Simulation summary

## C12H12HgI2N2 (space group P-1)
r2SCAN + spin-orbit coupling results
spin splitting of the valence band: 0.00 meV
k-linear spin-splitting coefficient of the valence band: 0.00 eV Å
spin-splitting energy ΔE (CB): 0.00 meV
k-linear conduction-band spin-splitting coefficient: 0.00 eV Å

## La2CdB10O19 (space group C2)
r2SCAN + spin-orbit coupling results
spin splitting of the valence band: 0.00 meV
spin-splitting energy ΔE (CB): 5 meV
k-linear conduction-band spin-splitting coefficient: 0.07 eV Å